Formula & Symmetry & Functional & Result \\
\hline
LaMnRuGe$_2$ & I-4m2 & DFT-r2SCAN & cell volume V (Z = 2) 188.4 Å³ \\
LaCeCu2Ge2 & P-6m2 & DFT-PBEsol & cell volume V 245.3 Å³; number of atoms in the cell 12 \\